DFT results

* AgCo (space group No. 65): PBE magnetic moment per atom 0.87 μ_B/atom
* α-Li₂O: r2SCAN magnetic moment per atom 0.00 μ_B/atom
* ThP2 (space group P4/nmm): r2SCAN+rVV10 magnetic moment per atom 0.00 μ_B/atom
* B₆MoV₂ (space group No. 191): PBE magnetic moment per atom 0.00 μ_B/atom
* BiNiSc (space group No. 216), on the lattice of YNiBi: LDA magnetic moment per atom 0.00 μ_B/atom
* LiNaS (space group No. 129): r2SCAN magnetic moment per atom 0.00 μ_B/atom
* B₃BeY₂ (space group No. 25): r2SCAN magnetic moment per atom 0.07 μ_B/atom
* AlO₂Pt (space group No. 166): r2SCAN magnetic moment per atom 0.00 μ_B/atom